Computed values

Compound & Space group & Theory & Result \\
\hline
monoclinic BaSc2Si3O10 & #11 & r²SCAN & density-of-states mass of conduction electrons 17 m_e; effective conduction band density of states (300 K) 1.8e+21 cm⁻³; energy distance from the lowest conduction band to the next 0.00 eV; mh* 6.3 m_e; valence-band density-of-states effective mass 6.7 m_e; effective density of states for holes at T = 300 K 4.4e+20 cm⁻³ \\
tetragonal strontium hafnium oxide & #99 & r²SCAN & density-of-states mass of conduction electrons 1.0 m_e; effective conduction band density of states (300 K) 2.6e+19 cm⁻³; energy distance from the lowest conduction band to the next 0.02 eV; mh* 2.0 m_e; valence-band density-of-states effective mass 5.7 m_e; effective density of states for holes at T = 300 K 3.4e+20 cm⁻³ \\
tetragonal NaCdInF6 & #102 & r²SCAN & density-of-states mass of conduction electrons 0.52 m_e; effective conduction band density of states (300 K) 9.5e+18 cm⁻³; energy distance from the lowest conduction band to the next 1.37 eV; mh* 3.2 m_e; valence-band density-of-states effective mass 15 m_e; effective density of states for holes at T = 300 K 1.4e+21 cm⁻³ \\
Pr6Ti2O6S7 & P21/m & r²SCAN & density-of-states mass of conduction electrons 0.98 m_e; effective conduction band density of states (300 K) 2.5e+19 cm⁻³; energy distance from the lowest conduction band to the next 0.04 eV; mh* 1.7 m_e; valence-band density-of-states effective mass 1.6 m_e; effective density of states for holes at T = 300 K 5.3e+19 cm⁻³ \\
rhombohedral Ag3Sc3HfTe8 & #166 & r²SCAN+rVV10 & density-of-states mass of conduction electrons 1.0 m_e; effective conduction band density of states (300 K) 2.5e+19 cm⁻³; energy distance from the lowest conduction band to the next 0.00 eV; mh* 0.25 m_e; valence-band density-of-states effective mass 0.56 m_e; effective density of states for holes at T = 300 K 1.1e+19 cm⁻³ \\
orthorhombic Al2Se2S & #44 & r²SCAN+rVV10 & density-of-states mass of conduction electrons 0.43 m_e; effective conduction band density of states (300 K) 7.1e+18 cm⁻³; energy distance from the lowest conduction band to the next 0.87 eV; mh* 1.2 m_e; valence-band density-of-states effective mass 2.0 m_e; effective density of states for holes at T = 300 K 6.9e+19 cm⁻³ \\
NaBaScCl6 & P-31c & r²SCAN+rVV10 & density-of-states mass of conduction electrons 23 m_e; effective conduction band density of states (300 K) 2.7e+21 cm⁻³; energy distance from the lowest conduction band to the next 0.00 eV; mh* 8.8 m_e; valence-band density-of-states effective mass 15 m_e; effective density of states for holes at T = 300 K 1.5e+21 cm⁻³ \\
triclinic C14H15ClN2O & #2 & r²SCAN+rVV10 & density-of-states mass of conduction electrons 9.5 m_e; effective conduction band density of states (300 K) 7.4e+20 cm⁻³; energy distance from the lowest conduction band to the next 0.15 eV; mh* 11 m_e; valence-band density-of-states effective mass 7.2 m_e; effective density of states for holes at T = 300 K 4.9e+20 cm⁻³ \\
NaMgAl(SO4)3 & R3c & r²SCAN & density-of-states mass of conduction electrons 0.53 m_e; effective conduction band density of states (300 K) 9.7e+18 cm⁻³; energy distance from the lowest conduction band to the next 1.28 eV; mh* 2.6 m_e; valence-band density-of-states effective mass 2.8 m_e; effective density of states for holes at T = 300 K 1.2e+20 cm⁻³ \\
MnMoO4 & I-4 & r²SCAN+U+rVV10 & density-of-states mass of conduction electrons 4.2 m_e; effective conduction band density of states (300 K) 2.2e+20 cm⁻³; energy of the next same-spin conduction band above the lowest conduction band 0.00 eV; mh* 4.1 m_e; valence-band density-of-states effective mass 4.8 m_e; effective density of states for holes at T = 300 K 2.7e+20 cm⁻³ \\
RaSbO2Br & Cmcm & r²SCAN & density-of-states mass of conduction electrons 1.3 m_e; effective conduction band density of states (300 K) 3.8e+19 cm⁻³; energy distance from the lowest conduction band to the next 1.10 eV; mh* 3.2 m_e; valence-band density-of-states effective mass 5.3 m_e; effective density of states for holes at T = 300 K 3e+20 cm⁻³ \\
rhombohedral Cs2Rb2CdSb2 & #166 & r²SCAN+rVV10 & density-of-states mass of conduction electrons 0.28 m_e; effective conduction band density of states (300 K) 3.6e+18 cm⁻³; energy distance from the lowest conduction band to the next 1.20 eV; mh* 1.6 m_e; valence-band density-of-states effective mass 3.3 m_e; effective density of states for holes at T = 300 K 1.5e+20 cm⁻³ \\